Computed values

CsSnS3 in P-1 | r2SCAN+rVV10 | 1D u_rms(Cs) at 0 K: 0.052 Å | 1D u_rms(Sn) at 0 K: 0.041 Å | 1D u_rms(S) at 0 K: 0.060 Å
Cs2SnAs2O6 in P-3m1 | DFT-r2SCAN | 1D u_rms(Cs) at 0 K: 0.048 Å | 1D u_rms(Sn) at 0 K: 0.034 Å | 1D u_rms(As) at 0 K: 0.039 Å | 1D u_rms(O) at 0 K: 0.060 Å
Ru in P6₃/mmc | DFT-r2SCAN | 1D u_rms(Ru) at 0 K: 0.032 Å
BaPdSn₃ in I4mm | DFT-r2SCAN | 1D u_rms(Ba) at 0 K: 0.041 Å | 1D u_rms(Pd) at 0 K: 0.040 Å | 1D u_rms(Sn) at 0 K: 0.040 Å
Ba₃SrRu₂O₉ in P-3m1 | DFT-r2SCAN | 1D u_rms(Ba) at 0 K: 0.039 Å | 1D u_rms(Sr) at 0 K: 0.035 Å | 1D u_rms(Ru) at 0 K: 0.030 Å | 1D u_rms(O) at 0 K: 0.064 Å
MnGeSe₄ in P2/m | r2SCAN+rVV10 | 1D u_rms(Mn) at 0 K: 0.043 Å | 1D u_rms(Ge) at 0 K: 0.044 Å | 1D u_rms(Se) at 0 K: 0.043 Å
MgCd3S4 in P-43m | r2SCAN+rVV10 | 1D u_rms(Mg) at 0 K: 0.060 Å | 1D u_rms(Cd) at 0 K: 0.047 Å | 1D u_rms(S) at 0 K: 0.054 Å
Ga2GeTe in I-42d | r2SCAN+rVV10 | 1D u_rms(Ga) at 0 K: 0.046 Å | 1D u_rms(Ge) at 0 K: 0.043 Å | 1D u_rms(Te) at 0 K: 0.038 Å
Cu₂InAlTe₄ in I-42m | r2SCAN+rVV10 | 1D u_rms(Cu) at 0 K: 0.053 Å | 1D u_rms(In) at 0 K: 0.042 Å | 1D u_rms(Al) at 0 K: 0.054 Å | 1D u_rms(Te) at 0 K: 0.039 Å
CaZn(TeO₃)₂ in C2/c | r2SCAN+rVV10 | 1D u_rms(Ca) at 0 K: 0.052 Å | 1D u_rms(Zn) at 0 K: 0.048 Å | 1D u_rms(Te) at 0 K: 0.038 Å | 1D u_rms(O) at 0 K: 0.068 Å